Calculated properties

VAu6In (P4/mmm, #123) by r²SCAN → unit cell volume (Z = 1) 142.3 Å³
B2 LaZn by r²SCAN → unit cell volume (2 atoms) 52.88 Å³, volume per atom 26.44 Å³
YPt (Cmcm) by r²SCAN → unit cell volume 177.2 Å³, number of atoms in the cell 8
ZrTaV4 (Pmma) by r²SCAN → unit cell volume (Z = 2) 188.4 Å³
SrTi2O5 (Cmcm) by r²SCAN → unit cell volume (32 atoms) 390.4 Å³, volume per atom 12.20 Å³
Mg2In (P-62m, #189) by r²SCAN → unit cell volume (Z = 3) 203.7 Å³
TaMo2B6 (P6/mmm, #191) by PBEsol → unit cell volume 78.94 Å³, number of formula units Z 1
VZr2Se2S4 (C2/m, #12) by HSE06+D3(BJ) (remark: doubtful: the cell isn't fully relaxed) → unit cell volume 374.8 Å³, number of atoms in the cell 18
Ba2Lu2S5 (Cmc21, #36) by r2SCAN+rVV10 → unit cell volume (36 atoms) 955.1 Å³
Ti3Ni2Si4 (C2/m) by MACE-MPA-0 (machine-learned potential) → unit cell volume (18 atoms) 245.4 Å³, volume per atom 13.63 Å³
In33As28S7 (R3, #146) by r2SCAN+rVV10 → unit cell volume (hexagonal axes, 204 atoms) 5743 Å³
B2Al4N3As3 (Cm) by r²SCAN → unit cell volume (24 atoms) 359.0 Å³